Bi₂CaMg₂ (space group P3̄m1) by r2SCAN meta-GGA -> volume of the conventional unit cell (Z = 1) 150.4 Å³
AsBCa₃O₃ (space group P6₃/mmc) by r2SCAN meta-GGA -> volume of the conventional unit cell 271.4 Å³, number of atoms in the cell 16
Co₅Zn₈ (space group I4̄3m) by DFT (PBE) -> volume of the conventional unit cell 665.9 Å³, number of formula units Z 4, volume per atom 12.81 Å³
Co₁₃Si₂Y₃ (space group P6/mmm) by DFT (PBE) -> volume of the conventional unit cell (18 atoms) 247.7 Å³, volume per atom 13.76 Å³
BiAlTe3 (space group P21/m) by PET-MAD-S 1.6 (machine-learned potential) -> volume of the conventional unit cell 380.7 Å³, number of atoms in the cell 10, volume per atom 38.07 Å³
C₂Cr₄GaIn (space group P6̄m2) by r2SCAN meta-GGA -> volume of the conventional unit cell (8 atoms) 101.4 Å³
GeIrZn₂ (space group P6₃/mmc) by r2SCAN meta-GGA -> volume of the conventional unit cell 123.3 Å³, number of formula units Z 2
Pd4GeTi (space group P-6m2) by SevenNet-l3i5 (machine-learned potential) -> volume of the conventional unit cell 92.11 Å³, number of formula units Z 1